Simulation summary

zinc-blende BeTe by MS1 → unit cell volume (8 atoms) 180.4 Å³
BiTeF (space group P3m1, trigonal) by r2SCAN+D3(BJ) → unit cell volume 74.24 Å³, number of formula units Z 1